compound	space group	theory	result
tetragonal Rb2CuBr4	P4/mmm	r²SCAN+U+rVV10	shortest Cu–Br bond length 2.43 Å; shortest Rb–Br bond length 3.48 Å
orthorhombic FrKTe	Pnma	r²SCAN+rVV10	shortest K–Te bond length 3.47 Å; shortest Fr–Te bond length 3.90 Å
trigonal LaNiPuO6	P-31c	r²SCAN+U	shortest Pu–O bond length 2.00 Å; shortest Ni–O bond length 2.07 Å; shortest La–O bond length 2.43 Å
orthorhombic SmNiGe	Pnma	r²SCAN	shortest Ni–Ge bond length 2.47 Å; shortest Sm–Ni bond length 2.93 Å
orthorhombic NbCoIr2	Cmcm	r²SCAN	smallest iridium–iridium separation d_min 2.65 Å; shortest Co–Ir bond length 2.66 Å; shortest Nb–Ir bond length 2.67 Å
cubic Ca3Ru4Ga4	I-43m	r²SCAN	shortest Ru–Ga bond length 2.41 Å; shortest Ca–Ga bond length 3.14 Å
orthorhombic Sc5Rh2Al4	Pbam	r²SCAN	shortest Sc–Rh bond length 2.62 Å; shortest Rh–Al bond length 2.70 Å; shortest Sc–Al bond length 2.96 Å
monoclinic Fe8Co2Ni	C2/m	r²SCAN	shortest Fe–Co bond length 2.44 Å; smallest iron–iron separation d_min 2.47 Å; shortest Fe–Ni bond length 2.47 Å
MnNiRuGa	F-43m	r²SCAN	shortest Mn–Ni bond length 2.55 Å; shortest Mn–Ru bond length 2.55 Å; shortest Ni–Ga bond length 2.55 Å
orthorhombic ZrZn2Ge2	Cmcm	r²SCAN	shortest Zn–Ge bond length 2.63 Å; smallest germanium–germanium separation d_min 2.69 Å; shortest Zr–Ge bond length 2.80 Å
tetragonal Sc4Au2O	I4/mmm	r²SCAN	shortest Sc–O bond length 2.16 Å; shortest Sc–Au bond length 2.65 Å
tetragonal LaPt2Ga2	P4/nmm	r²SCAN	shortest Pt–Ga bond length 2.49 Å; shortest La–Pt bond length 3.31 Å
monoclinic Pt2TiS6	C2/m	r²SCAN+rVV10	shortest Pt–S bond length 2.37 Å; shortest Ti–S bond length 2.44 Å
orthorhombic SrYAgS3	Cmcm	r²SCAN	shortest Ag–S bond length 2.49 Å; shortest Y–S bond length 2.79 Å; shortest Sr–S bond length 2.97 Å
Sc5Cu4Ag	P4/mmm	r²SCAN	shortest Sc–Cu bond length 2.80 Å; shortest Sc–Ag bond length 2.95 Å
trigonal CsFe(SeO4)2	P-3m1	r²SCAN+U	shortest Se–O bond length 1.61 Å; shortest Fe–O bond length 1.99 Å; shortest Cs–O bond length 3.25 Å
orthorhombic Na4P3	Cmcm	r²SCAN	smallest phosphorus–phosphorus separation d_min 2.17 Å; shortest Na–P bond length 2.91 Å
tetragonal Ca5Bi3F	I4/mcm	r²SCAN+rVV10	shortest Ca–F bond length 2.33 Å; shortest Ca–Bi bond length 3.10 Å
tetragonal Y2NiPt3Si4	P-4m2	r²SCAN	shortest Ni–Si bond length 2.41 Å; shortest Pt–Si bond length 2.41 Å; shortest Y–Si bond length 3.13 Å
monoclinic CsAg2Sc3Se6	C2/m	r²SCAN+rVV10	shortest Ag–Se bond length 2.58 Å; shortest Sc–Se bond length 2.66 Å; shortest Cs–Se bond length 3.73 Å
monoclinic HfV2O6	C2/m	r²SCAN+U	shortest V–O bond length 1.68 Å; shortest Hf–O bond length 2.07 Å
triclinic CaLaFeVO6	P1	r²SCAN+U	shortest V–O bond length 1.86 Å; shortest Fe–O bond length 1.96 Å; shortest Ca–O bond length 2.38 Å; shortest La–O bond length 2.41 Å
monoclinic ZnNiCr4O8	Cm	r²SCAN+U	shortest Zn–O bond length 1.96 Å; shortest Ni–O bond length 1.97 Å; shortest Cr–O bond length 1.98 Å
rhombohedral BaRh2Sn	R-3m	r²SCAN	shortest Rh–Sn bond length 2.67 Å; shortest Ba–Rh bond length 3.15 Å
rhombohedral Y4Cu2ZnGa	R-3m	r²SCAN	shortest Y–Cu bond length 2.98 Å; shortest Y–Ga bond length 3.05 Å; shortest Y–Zn bond length 3.05 Å
monoclinic Ge2VO6	P2_1/c	r²SCAN+U	shortest Ge–O bond length 1.73 Å; shortest V–O bond length 1.76 Å
monoclinic C8H7BrN2	P2_1/c	r²SCAN+rVV10	shortest C–H bond length 1.08 Å; shortest C–N bond length 1.33 Å; smallest carbon–carbon separation d_min 1.36 Å; shortest C–Br bond length 1.89 Å
tetragonal HfZr2Rh	P4/mmm	r²SCAN	shortest Zr–Rh bond length 2.84 Å; shortest Hf–Zr bond length 3.11 Å
rhombohedral MgAg12Zn6	R-3	r²SCAN	shortest Ag–Zn bond length 2.77 Å; shortest Mg–Ag bond length 2.88 Å
FeB-type YPt	-	r²SCAN	shortest Y–Pt bond length 2.88 Å
orthorhombic Fe3RuIr4	Pmma	r²SCAN	shortest Fe–Ir bond length 2.62 Å; shortest Ru–Ir bond length 2.65 Å
CsNaZnH4	P21/m	r²SCAN	shortest Zn–H bond length 1.63 Å; shortest Na–H bond length 2.32 Å; shortest Cs–H bond length 2.89 Å